Simulation summary

- SrInAlF6 (P312): HSE06 calculated direct band gap 5.19 eV, calculated SOC-corrected band gap 5.04 eV
- Ag2PbInF8 (P-1): HSE06 calculated direct band gap 0.43 eV, calculated SOC-corrected band gap 0.39 eV
- NaAg2SnCl8 (P2/m): r2SCAN+rVV10 calculated direct band gap 0.29 eV, calculated SOC-corrected band gap 0.18 eV
- PbAmI4 (C2/m): HSE06 calculated direct band gap 1.89 eV
- SmPS (Pnma): HSE06 (remark: 4f levels left out) calculated direct band gap 1.15 eV
- Cu3OF5 (Pc): HSE06 calculated direct band gap 2.15 eV
- LaCuSe2 (P21/c): HSE06 calculated direct band gap 1.69 eV
- K2BaSiTe4 (I-42m): r2SCAN+rVV10 calculated direct band gap 1.38 eV, calculated SOC-corrected band gap 1.34 eV